Calculated properties

According to r2SCAN+rVV10, Mg2SCl2 [P-3m1, #164] has a volume per atom of 20.3 Å^3/atom. At the r2SCAN meta-GGA level, the Ir-Ga compound IrGa [P2_13, #198] shows a Fermi-level density of states g(EF) in the presence of SOC of 0.44 per eV per atom. According to r2SCAN+rVV10, strontium selenide (Sr4Se3) [R-3m, #166] has a volume-normalized absorption cross section of a small nanosphere in water (400–700 nm) of 5.4 μm²/μm³ and a volume-normalized absorption cross section of a small nanosphere in water (700–1350 nm) of 11 μm²/μm³. At the r2SCAN meta-GGA level, barium lanthanum oxide (Ba2LaO3) [Immm, #71] (remark: metallic, and in good metals electrons carry most of the heat) shows a bulk-to-shear modulus ratio of 1.97, a longitudinal sound velocity of 4.76 km/s, a transverse elastic wave velocity vt of 2.62 km/s, a Debye velocity of 2.92 km/s, a Debye temperature (ΘD) of 323 K and a theoretical minimum κL of 0.77 W m-1 K-1. According to r2SCAN meta-GGA, Rb3CuF7 [P4/mbm] has a plasma energy of 0.44 eV, a Fermi velocity vF (rms) of 0.44 ×10⁵ m/s, a product of electrical resistivity ρ and carrier mean free path λ of 152 ×10⁻¹⁶ Ω m², a plasma frequency along the direction where it is lowest of 0.13 eV, a maximum Drude plasma frequency of 0.53 eV and a ρλ along the most favorable axis of 112 ×10⁻¹⁶ Ω m². At the r2SCAN meta-GGA level, the (312) surface of Sc2Rh3Ga9 [C2/c] shows a surface energy σ of 1.49 J m-2. According to r2SCAN meta-GGA, B33 titanium nickelide has a rigidity modulus of 44.8 GPa, an elastic modulus (E) of 123 GPa, a Poisson's ratio of 0.38, a density ρ of 6.54 g/cc, a modulus of hydrostatic compression of 166 GPa and a universal anisotropy index A^U of 9.1. Measurements on TiNi (austenite, Pm-3m) find a density of 6.45 g/cm³. Measurements on TiNi (martensite, P21/m) find a Poisson's ratio of 0.33 (typical value for wire). Measurements on TiNi (phase not stated) find a shear modulus of 27 GPa (parent (austenite) phase). Measurements on TiNi (B2, Pm-3m) find a bulk modulus of 140 GPa. Measurements on TiNi (phase not stated) find a Young's modulus of 82 GPa. According to PBEsol with the coupling to phonons, the Hf-Nb-Tc compound Hf2Nb9Tc [P4/mmm, #123] has an electronic specific heat coefficient γ of 82.15 mJ/(mol K²). According to r2SCAN meta-GGA, ZrTi3Nb [C2/m] has a maximum spin moment within an atomic sphere of 0.66 Bohr magnetons. According to r2SCAN meta-GGA, hafnium titanium nitride (HfTi5N6) [C2/m, #12] has an E_f of -1.92 eV atom⁻¹. According to HSE06 + spin-orbit coupling, holes in gallium aluminum oxide (GaAlO3) [Pna2_1, #33] (remark: The holes are so heavy that they may hop rather than move in bands, which the calculation assumes) has a highest power factor normalised by the relaxation time at 300 K of 11 ×10¹⁰ W/(m K² s), a highest power factor normalised by the relaxation time at 600 K of 11 ×10¹⁰ W/(m K² s) and a highest power factor normalised by the relaxation time at 900 K of 11 ×10¹⁰ W/(m K² s). At the r2SCAN meta-GGA level, the La-Ru-Cu compound La2RuCu [P2_1/m, #11] shows an ε′(633 nm) of 0.50 and an imaginary permittivity ε″ at 633 nm of 28. At the r2SCAN meta-GGA level, Na3Ce3TiS8 [R-3m] shows a NN Ti–S separation of 2.51 Å, a NN Ce–S separation of 2.82 Å and a NN Na–S separation of 2.90 Å. According to r2SCAN+U, sodium ruthenium molybdenum oxide (NaRuMo2O8) [C2/m, #12] has a magnetic moment per atom of 0.08 Bohr magnetons per atom. At the r2SCAN+rVV10 level, Ca4PbPo5 [I4/mmm, #139] shows a volume per atom of 34.9 Å^3/atom. According to r2SCAN meta-GGA, Fr4Pd(PO4)2 [P-1, #2] has a mean Bader effective charge QB of Fr of 0.90 e, a mean Bader effective charge QB of Pd of 0.79 e, a mean Bader effective charge QB of P of 3.82 e and a mean Bader effective charge QB of O of -1.50 e. According to r2SCAN meta-GGA, CaCuGeO4·H2O [P2_1/c, #14] (evaluated at temperature T = 300 K) has a cutoff frequency for 50% of the phonon heat transport of 63 cm-1 and a cutoff frequency for 90% of the phonon heat transport of 152 cm-1. At the r2SCAN+rVV10 level, NaSr2SbO [P4/mmm, #123] shows an energy spacing of the two uppermost valence bands of 0.25 eV. According to r2SCAN meta-GGA, Rb2Ge2O3 [I2_13, #199] has an n-type DOS effective mass of 2.2 m₀, a conduction-band effective DOS at 300 K of 8.1e+19 cm⁻³, a ΔE to next CB of 0.00 eV, a mh of 0.42 m₀, a hole DOS mass mdh of 0.40 m₀ and an effective density of states in the valence band at 300 K of 6.4e+18 cm⁻³. According to r2SCAN meta-GGA, Fe-B-Nb glass (16 at.% B and 16 at.% Nb, balance Fe) (remark: a learned potential made the glass; this method failed its lab check) has a vibrational thermal conductivity at 300 K of 0.78 W m-1 K-1. According to r2SCAN+U, MnTa2O6 (manganese(II) tantalate) [Pbcn, #60] has a rigidity modulus of 70.2 GPa, an elastic modulus (E) of 183 GPa, a Poisson's ratio of 0.30, a density ρ of 8.00 g/cc, a modulus of hydrostatic compression of 152 GPa and a universal anisotropy index A^U of 0.21. When MnTa2O6 (Pbcn) is measured, the density is 8.003 g/cm³ (manganotantalite, given as specific gravity). At the r2SCAN meta-GGA level, the Sr-Y-Mg compound Sr3YMg4 [P4/mmm, #123] shows a R(450 nm) of 54 %, a R(550 nm) of 52 %, a R(633 nm) of 51 % and a R(650 nm) of 52 %. According to r2SCAN + spin-orbit coupling, electrons in Li-Sn compound Li7Sn2 [Cmmm, #65] (remark: The undoped crystal's own electrons and holes change the coefficient by 10 μV/K or more up to 10²¹ per cm³ at 300 K, up to 10²¹ at 600 K and up to 10²¹ at 900 K, and the second set's often at heavier doping and lower temperature too. Those values hang on the overlap, and on giving electrons and holes the same relaxation time. r2SCAN can close a real gap. HSE06 gives these bands no gap) has a thermoelectric power at 600 K and a carrier density of 1e+18 cm⁻³ of -10 uV/K, a thermoelectric power at 600 K and a carrier density of 1e+19 cm⁻³ of -10 uV/K, a thermoelectric power at 600 K and a carrier density of 1e+20 cm⁻³ of -10 uV/K and a thermoelectric power at 600 K and a carrier density of 1e+21 cm⁻³ of -7 uV/K. At the r2SCAN meta-GGA level, the Y-Mg-Ag-In compound YMgAgIn [F-43m, #216] shows a rigidity modulus of 26.3 GPa, an elastic modulus (E) of 69.6 GPa, a Poisson's ratio of 0.32, a density ρ of 6.21 g/cc, a modulus of hydrostatic compression of 65.4 GPa and a universal anisotropy index A^U of 1.6. According to GAM, the Au-Cu-Mo compound Au8Cu7Mo [Cmmm, #65] (far configuration) has a DOS within ~0.4 eV of EF of 0.426 states/eV per atom. At the HSE06 + spin-orbit coupling level, electrons in indium tin telluride (InSnTe) [R-3m, #166] shows a max. power factor/τ (Seebeck magnitude ≥ 100 μV/K, T = 300 K) of 0.82 ×10¹⁰ W/(m K² s). According to HSE06 hybrid DFT, the Ca-Au-Bi compound Ca2Au9Bi [R-3m, #166] has a calculated band gap with SOC of 0.00 eV. According to r2SCAN meta-GGA, the (221) surface of L12 MnPt3 [Pm-3m] has a work function Φ of 4.92 eV. According to r2SCAN meta-GGA, lead selenide (Pb2Se3) [C2/c, #15] (remark: doubtful: it relaxed to a cell whose proportions differ from the given one's by over 8%) has an E_f of -0.46 eV atom⁻¹. According to OFR2, ZrTiSb2 [R-3m] has an E_f of -0.50 eV atom⁻¹. According to r2SCAN meta-GGA, RbLi2Mg2F7 [I4/mmm] has a volume per atom of 11.2 Å^3/atom. At the r2SCAN meta-GGA level, the Pd 3d core level of B2 PdAl [Pm-3m] (reference: palladium, in space group 225) shows an EB referred to the Fermi level of 337.10 eV, a core-level binding energy shift of 2.02 eV, an initial-state shift of 1.28 eV and a screening correction to the initial-state core-level shift of 0.74 eV.